DFT results

Within DFT (r2SCAN), Pt3AlSi5 in C2/c is found to have an elastic tensor component C44 of 66.5 GPa, an elastic tensor component C55 of 39.5 GPa, an elastic tensor component C66 of 65.1 GPa, an elastic tensor component C15 of 21.1 GPa, an elastic tensor component C25 of 0.0 GPa and an elastic tensor component C35 of -21.4 GPa.

MnO7Rb2V2 in P4_2/mnm was studied in r2SCAN+U, where its elastic tensor component C11 equals 61.7 GPa, its elastic tensor component C12 equals 37.0 GPa, its elastic tensor component C13 equals 22.8 GPa, its elastic tensor component C33 equals 52.2 GPa, its elastic tensor component C44 equals 15.0 GPa and its elastic tensor component C66 equals 21.1 GPa.

Within DFT (r2SCAN), BaEr4O17Si5 in P2_1/m is found to have an elastic tensor component C11 of 203 GPa, an elastic tensor component C12 of 90.3 GPa, an elastic tensor component C13 of 94.5 GPa, an elastic tensor component C22 of 170 GPa, an elastic tensor component C23 of 76.3 GPa and an elastic tensor component C33 of 260 GPa.

AgCaO8S2 in P-1 was studied in DFT (r2SCAN), where its elastic tensor component C44 equals 19.2 GPa, its elastic tensor component C55 equals 24.8 GPa, its elastic tensor component C66 equals 16.0 GPa, its elastic tensor component C14 equals -17.5 GPa, its elastic tensor component C15 equals -11.0 GPa and its elastic tensor component C16 equals 6.1 GPa.

In2IrLa5 in Pbam was studied in DFT (r2SCAN), where its elastic tensor component C44 equals 27.6 GPa, its elastic tensor component C55 equals 23.0 GPa and its elastic tensor component C66 equals 16.1 GPa.

Within DFT (r2SCAN), SrGa2(SeO3)4 in P-1 is found to have an elastic tensor component C45 of 6.3 GPa, an elastic tensor component C46 of 0.1 GPa and an elastic tensor component C56 of 4.3 GPa.

In4Sn4Sr3 in Immm was studied in DFT (r2SCAN) (remark: elastically unstable), where its elastic tensor component C11 equals 52.3 GPa, its elastic tensor component C12 equals 39.6 GPa, its elastic tensor component C13 equals 27.9 GPa, its elastic tensor component C22 equals 44.6 GPa, its elastic tensor component C23 equals 28.6 GPa and its elastic tensor component C33 equals 59.3 GPa.

CaCu in P21/m was studied in DFT (r2SCAN), where its elastic tensor component C11 equals 58.1 GPa, its elastic tensor component C12 equals 29.3 GPa, its elastic tensor component C13 equals 25.9 GPa, its elastic tensor component C22 equals 74.0 GPa, its elastic tensor component C23 equals 29.3 GPa and its elastic tensor component C33 equals 61.8 GPa.

F3O2V2 in P-1 was studied in r2SCAN+U, where its elastic tensor component C24 equals -6.0 GPa, its elastic tensor component C25 equals -1.7 GPa, its elastic tensor component C26 equals 0.2 GPa, its elastic tensor component C34 equals -21.0 GPa, its elastic tensor component C35 equals 10.7 GPa and its elastic tensor component C36 equals -2.7 GPa.

Within r2SCAN+rVV10, CsRbS2SiTe in C2/m is found to have an elastic tensor component C46 of 0.9 GPa.

Within DFT (r2SCAN), IrPd3Y4 in P4/mmm is found to have an elastic tensor component C11 of 148 GPa, an elastic tensor component C12 of 90.0 GPa, an elastic tensor component C13 of 77.1 GPa, an elastic tensor component C33 of 162 GPa, an elastic tensor component C44 of 35.8 GPa and an elastic tensor component C66 of 34.0 GPa.

Within r2SCAN+rVV10, La3MgO in Cmmm is found to have an elastic tensor component C11 of 86.6 GPa, an elastic tensor component C12 of 29.5 GPa, an elastic tensor component C13 of 29.1 GPa, an elastic tensor component C22 of 77.4 GPa, an elastic tensor component C23 of 41.4 GPa and an elastic tensor component C33 of 93.6 GPa.

CuHfInS3 in P2_1/m was studied in DFT (r2SCAN), where its elastic tensor component C44 equals 27.4 GPa, its elastic tensor component C55 equals 25.1 GPa, its elastic tensor component C66 equals 21.8 GPa, its elastic tensor component C15 equals 3.6 GPa, its elastic tensor component C25 equals 3.6 GPa and its elastic tensor component C35 equals 17.2 GPa.

Ag15Nb2S20V3 in P-42m was studied in r2SCAN+rVV10, where its elastic tensor component C11 equals 55.5 GPa, its elastic tensor component C12 equals 12.6 GPa, its elastic tensor component C13 equals 12.7 GPa, its elastic tensor component C33 equals 55.3 GPa, its elastic tensor component C44 equals 5.6 GPa and its elastic tensor component C66 equals 5.7 GPa.

Within DFT (r2SCAN), Eu2O4Sn in Pbam is found to have an elastic tensor component C44 of 67.2 GPa, an elastic tensor component C55 of 46.7 GPa and an elastic tensor component C66 of 62.4 GPa.

stannite CdCu2SiTe4 in I-42m was studied in r2SCAN+rVV10, where its elastic tensor component C11 equals 77.6 GPa, its elastic tensor component C12 equals 47.1 GPa, its elastic tensor component C13 equals 46.9 GPa, its elastic tensor component C33 equals 73.7 GPa, its elastic tensor component C44 equals 32.5 GPa and its elastic tensor component C66 equals 33.1 GPa.